When KPO3 (phase not stated) is measured, the density is 2.39 g/cm³. KPO3 in Cmc21, #36 was studied in r2SCAN+rVV10, where its density equals 2.50 g/cc, its formation energy with respect to competing phases equals 20 meV atom⁻¹ and its E_coh equals 5.07 eV/atom.
Within DFT (PBE), Nb3PtB4 in Pmmm (no spin) is found to have an elastic shear modulus of 140 GPa and a Young modulus of 357 GPa.